First-principles data

| compound | symmetry | system | functional | remark | result |
|---|---|---|---|---|---|
| Zr2Pt2GaBi | I-42d | (110) surface, 11.2 Å film | HSE06 | doubtful: the gap is so narrow that the bands may be crossed or inverted | theoretical smallest direct gap 0.189 eV |
| hexagonal molybdenum diselenide (0001)/tetragonal CdZnTe<sub>2</sub> (100) [zincblende (110)] stack | - | - | r2SCAN+rVV10 | - | work of separation 0.22 J/m²; shortest distance across 3.51 Å; interface dipole 0.02 eV |
| tetragonal LaSe<sub>2</sub> | No. 139 | - | r2SCAN+rVV10 | - | mean Bader basin volume (La) 20.6 Å³; mean Bader basin volume (Se) 28.0 Å³ |
| Cs3Er2Br9 | R-3c | - | r2SCAN+rVV10 shifted to the HSE06 gap | - | refractive index at 589 nm (across c) 1.85; refractive index at 589 nm (along c) 1.83 |
| tetragonal PdRh<sub>2</sub>Sb | No. 139 | - | r²SCAN | - | theoretical band gap 0.0 eV |
| tetragonal PtRh<sub>4</sub>Ti<sub>5</sub> | No. 123 | - | r²SCAN | - | magnetic moment 0.0 μB per atom |
| SrAlZn2Si2 | P-3m1 | - | r²SCAN | - | volume 19 Å³ per atom |
| orthorhombic Ir<sub>2</sub>TaZr | No. 51 | - | r²SCAN | - | states at the Fermi level per eV per atom of its element (Zr 4d) 0.64; states at the Fermi level per eV per atom of its element (Ta 5d) 0.78; states at the Fermi level per eV per atom of its element (Ir 5d) 0.35 |
| In6WO12 | R-3 | - | r²SCAN | - | formation energy -1.9 eV per atom |
| tetragonal TiAgLaO<sub>4</sub> | No. 129 | (001) slab, outermost layer Ag, subsurface O | r²SCAN | - | outer atoms move out from slab middle (Ag) -0.12 Å |
| O1-NiO<sub>2</sub> | No. 164 | uniaxially strained by +0.8% along [1-100] | HSE06+D3 | doubtful | electron effective mass 0.85 electron masses |
| tetragonal Ag<sub>2</sub>La<sub>3</sub> | No. 139 | - | r²SCAN | - | magnetic moment 0.0 μB per atom |